Simulation summary

SrSbAsO6 (P312), at 300 K by r²SCAN -> lattice thermal conductivity along the a axis within a single 100 nm grain 8.0 W/(m K), κ_L along b in a single 100 nm grain 8.0 W/(m K), lattice thermal conductivity along the c axis within a single 100 nm grain 3.4 W/(m K)
SrTiSi3O9 (P-6c2), at 600 K by r²SCAN -> lattice thermal conductivity along the a axis within a single 100 nm grain 1.6 W/(m K), κ_L along b in a single 100 nm grain 1.6 W/(m K), lattice thermal conductivity along the c axis within a single 100 nm grain 2.4 W/(m K)
AlTe (P63/mmc), at 300 K by r2SCAN+rVV10 -> lattice thermal conductivity along the a axis within a single 100 nm grain 11 W/(m K), κ_L along b in a single 100 nm grain 11 W/(m K), lattice thermal conductivity along the c axis within a single 100 nm grain 0.84 W/(m K)
BaNd2PtO5 (P4/mbm), at 300 K by r²SCAN -> lattice thermal conductivity along the a axis within a single 100 nm grain 2.3 W/(m K), κ_L along b in a single 100 nm grain 2.3 W/(m K), lattice thermal conductivity along the c axis within a single 100 nm grain 2.7 W/(m K)